DFT results

Ba2BiInS5 in Cmc21, No. 36; PBEsol; average ε∞: 7.221; polarization-averaged long-wavelength refractive index: 2.687
Fe13Co3 in Amm2, No. 38; r²SCAN + spin-orbit coupling; spin contribution to the magnetization: 2.51 T
film of ditungsten boride (001) on lead metaantimonate (10-12); r²SCAN+rVV10; shortest film–substrate distance: 2.00 Å; dipole-induced potential shift at the interface: 0.93 eV
Y2MoRu3 in R-3m, No. 166; r²SCAN; B0: 165 GPa